Calculated properties

r2SCAN+rVV10 run on YBi2O4Br (#123) finished: bulk elastic modulus = 79 GPa
r2SCAN run on LaIrCuGa5 (#44) finished: bulk elastic modulus = 98 GPa
r2SCAN+U run on BaCr3(BO3)4 (#155) finished: bulk elastic modulus = 167 GPa
r2SCAN run on Mg2PdF8 (#12) finished: bulk elastic modulus = 78 GPa